infinite-layer SrCuO2 (space group P4/mmm, no. 123) by LDA -> unit cell volume 49.87 Å³, number of atoms in the cell 4